DFT results

crystal & symmetry & functional & volume [Å³/atom] \\
\hline
ordered Mg$_{0.5}$Zn$_{0.5}$Pd$_2$ & No. 12 & r²SCAN & 14.7 \\